Within r²SCAN, Ba$_2$Pd$_6$AuSb (space group #12) is found to have a resistivity × MFP, worst axis of 47.9 ×10⁻¹⁶ Ω m².
In$_2$SnS (space group #122) was studied in r2SCAN+SOC (remark: The undoped crystal's own electrons and holes change the coefficient by 10 μV/K or more up to 10¹⁹ per cm³ at 300 K, up to 10²⁰ at 600 K and up to 10²⁰ at 900 K, and the second set's often at heavier doping and lower temperature too. Those values, of which some even have their sign reversed, hang on the gap, and on giving electrons and holes the same relaxation time. r2SCAN can close a real gap. HSE06 gives these bands a gap of 0.25 eV), where its intrinsic Seebeck coefficient along the a axis at 300 K equals -58 uV/K, its intrinsic Seebeck coefficient along the a axis at 600 K equals -69 uV/K, its intrinsic Seebeck coefficient along the a axis at 900 K equals -71 uV/K, its thermopower S (undoped, c direction, 300 K) equals -63 uV/K, its thermopower S (undoped, c direction, 600 K) equals -60 uV/K and its thermopower S (undoped, c direction, 900 K) equals -63 uV/K.
Within r²SCAN, Co$_3$PtN (space group #221) is found to have a μ_0M_s of 1.20 T and a spin polarization at the Fermi level of -84 %.
MnRhPtGa (space group I-4m2) was studied in r²SCAN, where its plasma frequency ω$_p$ equals 3.38 eV, its root-mean-square Fermi velocity equals 6.24 ×10⁵ m/s, its ρ·λ equals 28.7 ×10⁻¹⁶ Ω m², its plasma frequency along the direction where it is lowest equals 2.86 eV, its maximum Drude plasma frequency equals 4.22 eV and its resistivity–mean free path product along the best axis equals 20.5 ×10⁻¹⁶ Ω m².
The vacancy–Sr complex (VO–SrLa) in hexagonal La$_2$O$_3$ was studied in r²SCAN, where its complex binding energy ((Sr$_{\mathrm{La}}$–Va$_{\mathrm{O}}$)$^{1+}$ from Sr$_{\mathrm{La}}^{1-}$ + Va$_{\mathrm{O}}^{2+}$, positive if bound) equals 0.38 eV, its complex binding energy ((Sr$_{\mathrm{La}}$–Va$_{\mathrm{O}}$)$^{0}$ from Sr$_{\mathrm{La}}^{1-}$ + Va$_{\mathrm{O}}^{1+}$, positive if bound) equals 0.20 eV, its complex binding energy ((Sr$_{\mathrm{La}}$–Va$_{\mathrm{O}}$)$^{1-}$ from Sr$_{\mathrm{La}}^{1-}$ + Va$_{\mathrm{O}}^{0}$, positive if bound) equals 0.00 eV and its complex binding energy ((Sr$_{\mathrm{La}}$–Va$_{\mathrm{O}}$)$^{3-}$ from Sr$_{\mathrm{La}}^{1-}$ + Va$_{\mathrm{O}}^{2-}$, positive if bound) equals -0.30 eV.
Within r²SCAN, Co$_2$Ni$_3$Pt$_3$ (space group #71) is found to have a C$_{44}$ of 102 GPa, a C$_{55}$ of 120 GPa and a C$_{66}$ of 154 GPa.
Within r²SCAN, the (211) surface of LiGa2Al (space group P4/mmm) is found to have a γ$_{surf}$ of 0.75 J/m^2.
The (001) facet of Nb$_7$Ir$_{22}$Zn$_7$ (space group #12) was studied in r²SCAN, where its E$_{ad}$ of H using r²SCAN equals 0.10 eV.